crystal & symmetry & system & functional & remark & result \\
\hline
wolframite-type MnMoO4 & P2/c & at 600 K & r²SCAN+U & - & κ-weighted median phonon group velocity for transport along the most conductive direction 2.3 km/s; κ-weighted median phonon lifetime for transport along the most conductive direction 1.4 ps \\
Nb3Ag & P4/mmm & - & r²SCAN+rVV10 & - & mass density 9.05 g/cm^3; energy relative to competing phases 173 meV/atom; cohesive energy of the solid 5.70 eV/atom; DOS(E$_{F}$) 0.81 per eV per atom \\
CsLiHgS2 & Cmme & N on S's site & HSE06 & - & (2+/+) level relative to the valence band maximum 0.25 eV; (2+/+) level's depth below the conduction band minimum 3.24 eV; (+/0) level relative to the valence band maximum 1.88 eV; (+/0) level's depth below the conduction band minimum 1.61 eV; (0/-) level relative to the valence band maximum 2.14 eV; (0/-) level's depth below the conduction band minimum 1.36 eV \\
Br$_{8}$Co$_{2}$RbSr & #2 & - & HSE06 & - & computed lowest direct bandgap 0.99 eV \\
Nb$_{2}$PdS$_{4}$Se$_{2}$ & #12 & - & r²SCAN with spin–orbit coupling & The undoped crystal's own electrons and holes change the coefficient by 10 μV/K or more up to 10²¹ per cm³ at 300 K, up to 10²¹ at 600 K and up to 10²¹ at 900 K, and the second set's often at heavier doping and lower temperature too. Those values, of which some even have their sign reversed, hang on the overlap, and on giving electrons and holes the same relaxation time. r2SCAN can close a real gap & Seebeck coefficient α without doping (third most conductive axis, T = 600 K) -39 μV/K; Seebeck coefficient α without doping (third most conductive axis, T = 900 K) -70 μV/K \\
Ba$_{2}$GeIn & #38 & - & r2SCAN & - & electric field gradient V$_{zz}$ at In -5.49 ×10²¹ V/m²; asymmetry parameter of the electric field gradient at In 0.34; modulus of the indium nuclear quadrupole coupling e²Qq/h 102 MHz; highest-frequency In NQR line 16.9 MHz; electric field gradient V$_{zz}$ at Ge -5.63 ×10²¹ V/m²; asymmetry parameter of the electric field gradient at Ge 0.75 \\
Bi$_{2}$FeSc$_{6}$ & #189 & - & r2SCAN & - & N(E$_{F}$) including spin-orbit coupling 0.65 per eV per atom \\
Au$_{2}$CdLi$_{2}$Mg$_{3}$ & #115 & - & r2SCAN & - & wavelength of the reflectance dip 460 nm; reflectance R(λ$_{dip}$) 17 % \\
Fe$_{2}$Ga$_{3}$Mn & #65 & - & r2SCAN & - & max. atomic-sphere spin moment m$_{s}$ 3.28 Bohr magnetons \\
LaMg$_{11}$Zn & #12 & - & r2SCAN & - & La 5d contribution to N(E$_{F}$) in states per eV per La atom 1.07; La 4f contribution to N(E$_{F}$) in states per eV per La atom 0.088; Zn 3d contribution to N(E$_{F}$) in states per eV per Zn atom 0.003 \\
HfO$_{5}$W & #14 & - & r²SCAN+rVV10 & - & formation energy -2.96 eV/atom \\
BaIn$_{6}$Pt & #123 & - & r2SCAN & metallic, and in good metals electrons carry most of the heat & K/μ 2.17; compressional wave velocity 3.41 km/s; transverse acoustic velocity 1.82 km/s; average sound velocity 2.04 km/s; characteristic Debye temperature Θ 203 K; minimum lattice thermal conductivity 0.44 W m-1 K-1 \\